{"compound": "Sr2Ca2SbAsO", "space_group": "I4mm, #107", "method": "r²SCAN and r²SCAN+rVV10", "remark": "signs depend on the cell's orientation", "electronic part of the linear electro-optic coefficient r13 [pm/V]": 0.25, "electronic part of the linear electro-optic coefficient r33 [pm/V]": -0.19, "electronic part of the linear electro-optic coefficient r51 [pm/V]": 0.27}
{"compound": "Sr2ZnSb2", "space_group": "Cmc2_1, #36", "method": "r²SCAN and r²SCAN+rVV10", "remark": "signs depend on the cell's orientation", "electronic part of the linear electro-optic coefficient r33 [pm/V]": 4.09, "electronic part of the linear electro-optic coefficient r42 [pm/V]": -0.61, "electronic part of the linear electro-optic coefficient r13 [pm/V]": 0.41, "electronic part of the linear electro-optic coefficient r51 [pm/V]": 0.43, "electronic part of the linear electro-optic coefficient r23 [pm/V]": -0.63}
{"compound": "WMo2Se2S4", "space_group": "P3m1, #156", "method": "r²SCAN and r²SCAN+rVV10", "remark": "signs depend on the cell's orientation", "electronic part of the linear electro-optic coefficient r33 [pm/V]": 1.15, "electronic part of the linear electro-optic coefficient r51 [pm/V]": -0.25, "electronic part of the linear electro-optic coefficient r13 [pm/V]": -0.09, "electronic part of the linear electro-optic coefficient r22 [pm/V]": 0.07}
{"compound": "chalcopyrite CdSiAs2", "method": "r²SCAN", "remark": "signs depend on the cell's orientation", "electronic part of the linear electro-optic coefficient r63 [pm/V]": -3.95, "electronic part of the linear electro-optic coefficient r41 [pm/V]": -3.99}
{"compound": "TmAl3(BO3)4", "space_group": "R32", "method": "r²SCAN", "remark": "signs depend on the cell's orientation", "electronic part of the linear electro-optic coefficient r11 [pm/V]": 0.68, "electronic part of the linear electro-optic coefficient r41 [pm/V]": 0.00}
{"compound": "CuGaGeTe4", "space_group": "I-4", "method": "r²SCAN and r²SCAN+rVV10", "remark": "signs depend on the cell's orientation", "electronic part of the linear electro-optic coefficient r41 [pm/V]": 7.54, "electronic part of the linear electro-optic coefficient r63 [pm/V]": 7.42, "electronic part of the linear electro-optic coefficient r51 [pm/V]": 2.35, "electronic part of the linear electro-optic coefficient r13 [pm/V]": 2.31}